Calculated properties

With DFT (r2SCAN), we obtain for the (111) CePt4In surface (space group F-43m) (top layer half a layer of Ce, then Pt) a work function φ of 3.96 eV.

With r²SCAN+rVV10, we obtain for Ba5P9 (space group Fdd2) an unscreened intraband plasma energy of 1.06 eV, a lowest of the three principal unscreened plasma energies of 0.73 eV, a lowest plasmon excitation energy of 12.19 eV, an opaque-surface solar absorptance α_sol of 71 %, a visible light transmittance of a 10 nm film of 55 % and a spectral width of the indefinite-permittivity range of 0.00 eV.

Calculations on Pb5SnS5Se (space group P3m1) (+3.6% biaxial strain in the (0001) plane, other dimensions held) with DFT (LDA) yield an energy difference ΔE with respect to the unstrained lattice of 26.89 meV per atom and an average in-plane normal stress (+ tensile, − compressive) of 4.348 GPa.

Calculations on Co5Pt (space group Cmmm) with EAM (force field) yield a shear modulus (VRH average) of 54.89 GPa, a Young's modulus E in the Hill approximation of 149.7 GPa, a Hill-averaged Poisson ratio of 0.363, a longitudinal acoustic velocity (polycrystalline average) of 4.676 km/s, a S-wave velocity of the polycrystalline material of 2.168 km/s and an elastic Debye temperature θ_D of 321.1 K.

Calculations on C24H16HgMn2N4S6Sb2 (space group P-1) with r²SCAN+rVV10 yield an average spin moment m_s per Mn site including the moments it induces of 5 μ_B.

Calculations on ordered Ag7Sn0.5Ge0.5 (space group Amm2) with DFT (r2SCAN) yield an average QTAIM atomic volume of Ag of 17.6 Å³, an average QTAIM atomic volume of Sn of 19.7 Å³ and an average QTAIM atomic volume of Ge of 18.4 Å³.

With DFT (r2SCAN), we obtain for Cu3TeS2 (space group C2/m) an average net Bader charge per Cu atom of 0.48 e, an average net Bader charge per Te atom of 0.08 e and an average net Bader charge per S atom of -0.75 e.

With r²SCAN+U, we obtain for CsMnCrF6 (space group P312) a conduction-band density-of-states effective mass of 12 m_e, a N_C (300 K) of 1e+21 per cm³, a spacing of the two lowest conduction bands in the spin channel of the CBM of 0.03 eV, an energy separation to the opposite-spin conduction band minimum of 0.93 eV, a hole DOS effective mass of 25 m_e and a VB effective density of states at 300 K of 3.2e+21 per cm³.